[HSE06] trigonal IrAg₂CuAl₄ intermetallic (#156): lowest zone-center optical phonon frequency (negative if imaginary) = 38.93 cm^-1
[rVV10] As5P3 (P3m1), +2% uniaxial strain along [11-20]: lowest zone-center optical phonon frequency (negative if imaginary) = 78.03 cm^-1
[HSE06] tetragonal Y₃Ru₂Au intermetallic (#123), -1.5% uniaxial strain along [100]: lowest zone-center optical phonon frequency (negative if imaginary) = 63.29 cm^-1
[SevenNet-0+D3(BJ) (machine-learned potential)] TaAs (I41md), +1.5% uniaxial strain along [001]: lowest zone-center optical phonon frequency (negative if imaginary) = 84.23 cm^-1
[PBEsol] AgCu5 (R32): lowest zone-center optical phonon frequency (negative if imaginary) = 92.18 cm^-1, phonon-limited in-plane resistivity ρab at 300 K = 2.715 μΩ cm, ρph(300 K) along c = 3.005 μΩ cm, electron-phonon coupling parameter = 0.173, electron MFP at 300 K = 29.33 nm
[EAM (force field)] hcp Co (P63/mmc), -1% uniaxial strain along [1-100]: lowest zone-center optical phonon frequency (negative if imaginary) = 159.4 cm^-1
[BLYP] PbHg3S4 (P-43m): lowest zone-center optical phonon frequency (negative if imaginary) = 17.15 cm^-1, refractive index difference ne − no = 0.000
[r2SCAN] tetragonal PbSnS₂ (lead tin sulfide) (#123): lowest zone-center optical phonon frequency (negative if imaginary) = -130.8 cm^-1
[r2SCAN] tetragonal ordered InAs₀.₈Sb₀.₂ (#82), +1.2% shear strain between [001] and [110]: lowest zone-center optical phonon frequency (negative if imaginary) = 56.66 cm^-1
[PBEsol] monoclinic Sr₃Al₂As₄ (strontium aluminum arsenide) (#15): lowest zone-center optical phonon frequency (negative if imaginary) = 53.98 cm^-1
[r2SCAN+D3(BJ)] SnPt2S4Se2 (P3m1): lowest zone-center optical phonon frequency (negative if imaginary) = 23.78 cm^-1
[PBEsol] ZrNi2Si2 (I4/mmm), -1.2% biaxial strain in the (001) plane: lowest zone-center optical phonon frequency (negative if imaginary) = 178.3 cm^-1
[PBEsol] tetragonal MgLuNS (#123): lowest zone-center optical phonon frequency (negative if imaginary) = -220.0 cm^-1
[r2SCAN] orthorhombic BaScAgS₂Se (#63), at 1 GPa: lowest zone-center optical phonon frequency (negative if imaginary) = 43.75 cm^-1, one-third of the trace of the high-frequency dielectric tensor = 6.891, zero-frequency electronic refractive index (directional average) = 2.625
[PBEsol] Ga7P3As2Sb2 (R3m): lowest zone-center optical phonon frequency (negative if imaginary) = 31.71 cm^-1
[PBEsol] rhombohedral In₆WO₁₂ (indium tungsten oxide) (#148), -2.4% uniaxial strain along [0001]: lowest zone-center optical phonon frequency (negative if imaginary) = 85.65 cm^-1, one-third of the trace of the high-frequency dielectric tensor = 5.432, zero-frequency electronic refractive index (directional average) = 2.331, refractive index difference ne − no = -0.076
[PET-OMat-S (machine-learned potential)] hexagonal Hf₄AsN₂S (#187): lowest zone-center optical phonon frequency (negative if imaginary) = 76.14 cm^-1
[PBEsol] orthorhombic Ta₂Ni₂GeSi (#26): lowest zone-center optical phonon frequency (negative if imaginary) = 77.70 cm^-1
[PET-MAD-S 1.6 (machine-learned potential)] AgSF6 (Fm-3m): lowest zone-center optical phonon frequency (negative if imaginary) = -27.91 cm^-1
[r2SCAN] cubic ZrS₂ (zirconium disulfide) (#227): lowest zone-center optical phonon frequency (negative if imaginary) = 59.57 cm^-1
[PBEsol] cubic NbO (niobium monoxide) (#221), -0.5% uniaxial strain along [111]: lowest zone-center optical phonon frequency (negative if imaginary) = 161.8 cm^-1
[r2SCAN] tetragonal BaIrGe (barium iridium germanide) (#129), -3% biaxial strain in the (001) plane: lowest zone-center optical phonon frequency (negative if imaginary) = 62.68 cm^-1
[HSE06] monoclinic Cd₂GeO₄ (cadmium orthogermanate) (#12), on the lattice of Cd2SnO4: lowest zone-center optical phonon frequency (negative if imaginary) = -119.8 cm^-1
[PBEsol] orthorhombic LuScInF₇ (lutetium scandium indium fluoride) (#38): lowest zone-center optical phonon frequency (negative if imaginary) = -50.75 cm^-1, one-third of the trace of the high-frequency dielectric tensor = 2.855, zero-frequency electronic refractive index (directional average) = 1.690
[HSE06] tetragonal Cu₂InAlS₄ (copper indium aluminum sulfide) (#121), -4.5% uniaxial strain along [001], other dimensions held: lowest zone-center optical phonon frequency (negative if imaginary) = 70.19 cm^-1
[HSE06] rhombohedral InAl₅P₆ (indium aluminum phosphide) (#146): lowest zone-center optical phonon frequency (negative if imaginary) = 89.08 cm^-1
[r2SCAN] Zn2Be3Te5 (I-4m2): lowest zone-center optical phonon frequency (negative if imaginary) = 49.63 cm^-1
[PBEsol] orthorhombic CdP₂ (cadmium diphosphide) (#33), +1.2% biaxial strain in the (001) plane: lowest zone-center optical phonon frequency (negative if imaginary) = 56.10 cm^-1
[PET-OMat-S (machine-learned potential)] Ti6Mn3TlIn2 (Cmmm): lowest zone-center optical phonon frequency (negative if imaginary) = 75.34 cm^-1
[HSE06] SnSi6C (P3m1): lowest zone-center optical phonon frequency (negative if imaginary) = 48.14 cm^-1
[r2SCAN] rock-salt HfC (Fm-3m), +1.5% uniaxial strain along [110]: lowest zone-center optical phonon frequency (negative if imaginary) = 397.9 cm^-1, electron-phonon coupling parameter = 0.201, electron MFP at 300 K = 22.31 nm
[SevenNet-0 (machine-learned potential)] Hf2CO (P4/nmm): lowest zone-center optical phonon frequency (negative if imaginary) = 69.19 cm^-1